Computed values

TaFe4Al intermetallic (space group F-43m) by r2SCAN meta-GGA -> reflection dip wavelength λ_dip 600 nm, reflectivity at the dip 54 %
Ca3MgZn8 (space group R3m) by r2SCAN meta-GGA -> reflection dip wavelength λ_dip 550 nm, reflectivity at the dip 72 %
Zr6Sn2P (zirconium tin phosphide) (space group P-62m) by r2SCAN meta-GGA -> reflection dip wavelength λ_dip 450 nm, reflectivity at the dip 42 %
Ca2Cu3Ge (calcium copper germanide) (space group P63/mmc) by r2SCAN meta-GGA -> reflection dip wavelength λ_dip 580 nm, reflectivity at the dip 47 %
Ti2BiAs (space group P63/mmc) by r2SCAN meta-GGA -> reflection dip wavelength λ_dip 650 nm, reflectivity at the dip 45 %
BiMgTeO6 (space group P-31c) by r2SCAN meta-GGA -> reflection dip wavelength λ_dip 390 nm, reflectivity at the dip 7 %
Ti3Ir2Sn3 (space group P-62m) by r2SCAN meta-GGA -> reflection dip wavelength λ_dip 440 nm, reflectivity at the dip 50 %
Hf4ZnC2Sb (space group P-6m2) by r2SCAN meta-GGA -> reflection dip wavelength λ_dip 410 nm, reflectivity at the dip 36 %
KYCuS3 (potassium yttrium copper sulfide) (space group P21/m) by r2SCAN+rVV10 -> reflection dip wavelength λ_dip 510 nm, reflectivity at the dip 9 %
LaYSc2Se4 (lanthanum yttrium scandium selenide) (space group P2/m) by r2SCAN meta-GGA -> reflection dip wavelength λ_dip 420 nm, reflectivity at the dip 7 %
Y2Au4GaAl3 (space group P-4m2) by r2SCAN meta-GGA -> reflection dip wavelength λ_dip 400 nm, reflectivity at the dip 42 %
Sc3MgRu4 (space group R-3m) by r2SCAN meta-GGA -> reflection dip wavelength λ_dip 540 nm, reflectivity at the dip 29 %
YAu4Ga2Al intermetallic (space group R-3m) by r2SCAN meta-GGA -> reflection dip wavelength λ_dip 430 nm, reflectivity at the dip 59 %
MgRhAg2 intermetallic (space group P4/mmm) by r2SCAN meta-GGA -> reflection dip wavelength λ_dip 410 nm, reflectivity at the dip 52 %
K2TaTe3O12 (space group R-3m) by r2SCAN meta-GGA -> reflection dip wavelength λ_dip 650 nm, reflectivity at the dip 5 %
ZrTiRu intermetallic (space group P4/nmm) by r2SCAN meta-GGA -> reflection dip wavelength λ_dip 420 nm, reflectivity at the dip 53 %